Simulation summary

## BaCuSF (space group P4/nmm)
r2SCAN results
strongest infrared line: 148 cm-1
strongest infrared line's intensity: 425 km/mol
total infrared intensity: 1106 km/mol
highest polar longitudinal frequency: 374 cm-1

## MoTaC₂ (space group P3m1)
MACE-MPA-0 (machine-learned potential) results
formation energy: 0.0 eV/atom

## CsYSnS₄ (space group P1̄)
HSEsol results
computed least direct gap: 2.69 eV
computed band gap with spin-orbit coupling: 2.50 eV
density: 3.70 g/cm³
energy above competing phases: 3 meV/atom

## Ta₂O₅ (space group Pmmn)
r2SCAN results
electron mass (along c): 0.30 m_e
electron mass (along a): 0.40 m_e
electron mass (along b): 8.6 m_e

## Nb₃W₅ (space group Im3̄m)
PET-MAD-S 1.6 (machine-learned potential) results
lowest optical phonon at the zone centre (negative if imaginary): 116.2 cm⁻¹

## Pb4AsI5 (space group C2/m)
PBEsol results
volume: 38 Å³/atom

## Ni₃Pt₄ (space group R3)
r2SCAN results
shear modulus: 67 GPa
Young's modulus: 182 GPa

## Ba₈IrPt₂Ag (space group P2/m)
r2SCAN results
elastic constant (C44): 10.3 GPa
elastic constant (C55): 14.7 GPa
elastic constant (C66): 9.5 GPa
elastic constant (C15): 0.6 GPa
elastic constant (C25): 0.9 GPa
elastic constant (C35): 0.7 GPa

## ZrRu₂RhB (space group P4/mmm)
r2SCAN results
electrons per atom (filled shells, Zr 4d): 2.7
band centre from the Fermi level (filled shells, Zr 4d): -2.72 eV
electrons per atom (filled shells, Ru 4d): 7.3
band centre from the Fermi level (filled shells, Ru 4d): -2.66 eV
electrons per atom (filled shells, Rh 4d): 8.2
band centre from the Fermi level (filled shells, Rh 4d): -3.31 eV

## CaZn2Si2 (space group I4/mmm)
r2SCAN results
permittivity at 633 nm (ε1): 15
permittivity at 633 nm (ε2): 24

## VFeZn (space group P3m1)
r2SCAN results
resistivity times mean free path along worst axis: 14.4 ×10⁻¹⁶ Ω m²
spin polarisation of current: 49 %

## Na₃HfV₂S₆ (space group C2/m)
r2SCAN results
sizes of spin moments (with spin-orbit coupling, V): 2.03 μB